Computed values

crystal, symmetry, theory, result
L12 hafnium trialuminide, -, DFT (r2SCAN), cell volume (4 atoms) 67.00 Å³; volume per atom 16.75 Å³
Ac₄AsS₃, "Cmmm, No. 65", DFT (r2SCAN), volume of the unit cell (16 atoms) 474.4 Å³; volume per atom 29.65 Å³
9R Li, R-3m, MEAM (force field), cell volume V (hexagonal axes) 191.3 Å³; number of atoms in the cell 9; volume per atom 21.26 Å³
Au₂PdMg₈, "Immm, No. 71", DFT (PBEsol), unit cell volume 415.4 Å³; number of atoms in the cell 22